Task: estimate the r2SCAN+rVV10 result for orthorhombic CsLuCdTe<sub>3</sub> in #63.
Answer: mass per unit volume 6.16 g/cm3, energy above the lowest-energy combination of other phases -13 meV per atom and E<sub>coh</sub> per atom 3.61 eV per atom
Experimentally, CsLuCdTe3 (Cmcm) has a density of 6.106 g/cm³ (orthorhombic, X-ray density).

Task: estimate the r2SCAN+rVV10 result for trigonal Nb<sub>2</sub>N in #164.
Answer: mass per unit volume 8.13 g/cm3, energy above the lowest-energy combination of other phases 134 meV per atom, E<sub>coh</sub> per atom 7.08 eV per atom and N(E<sub>F</sub>) 0.40 per eV per atom
Experiment gives Nb2N (hexagonal close-packed, P63/mmc) a density of 8.08 g/cm³ (pycnometry).

Q: What does r2SCAN+rVV10 give for CuClF in Pmmn?
A: The mass per unit volume is 3.77 g/cm3 and the E<sub>coh</sub> per atom is 3.38 eV per atom.

Q: What does PBEsol give for trigonal Ag<sub>3</sub>Sb in #164?
A: The mass per unit volume is 9.673 g/cm3, the mean nearest-neighbour distance is 2.873 Å, the unit-cell parameter a is 3.085 Å, the c lattice constant is 9.276 Å and the average distance from the Sb site to its 12 nearest neighbors is 3.057 Å.
Experimentally, Ag3Sb (dyscrasite) has a density of 9.74 g/cm³.